Calculated properties

1. HfZr2S6 (hafnium zirconium sulfide) [P-31m]: r2SCAN+D3(BJ) lowest ω_opt(Γ) (< 0 if imaginary) 61.97 cm⁻¹
2. germanium (Ge) [C2/m]: Tersoff (force field) (remark: without LO-TO splitting) top zone-centre optical mode 339 cm⁻¹; vs experiment: Ge (diamond, Fd-3m): highest zone-centre phonon = 300.6 cm⁻¹ (Raman)
3. AuSc6Se5 (gold scandium selenide) [C2/m]: r2SCAN visible light transmittance of a 10 nm film 49 %, spectral width of the hyperbolic regime 0.00 eV, average interband ε₂ between 800 and 2500 nm 30
4. CaAsSe3 [P21/c]: r2SCAN+rVV10 electron occupation of the 4s subshell per arsenic atom 1.5, DOS-weighted average of E − E_VBM over occupied As 4s states -12.09 eV, electron occupation of the 4p subshell per arsenic atom 3.0, electron occupation of the 4p subshell per selenium atom 4.7, DOS-weighted average of E − E_VBM over occupied Se 4p states -1.91 eV
5. C4H14CdCl4N2 [P21/c]: r2SCAN+rVV10 ΔE_f -0.54 eV per atom
6. TiFeIrAl [F-43m]: r2SCAN E above hull 0.0 meV/atom, cohesive energy (E_coh) 5.81 eV per atom, crystal density 10.2 g/cm^3, spin-orbit-corrected formation energy per atom -0.784 eV per atom
7. NiInS2 [Cc]: HSE06 calculated band gap 0.15 eV
8. Y4C5 (yttrium carbide) [Pbam]: r2SCAN (remark: In frozen waves, with the same functional and other k-points, the mode nearest to the one at 155i cm⁻¹ lies at 142i, so that frequency is doubtful; In frozen waves, with the same functional and other k-points, the mode nearest to the one at 125i cm⁻¹ lies at 142i, so that frequency is doubtful) percent change in lattice parameter a per 1% change in volume 0.37, per cent change in b-axis length for a unit-cell volume change of 1 per cent 0.26, percentage change in lattice constant c for a volume change of 1% 0.37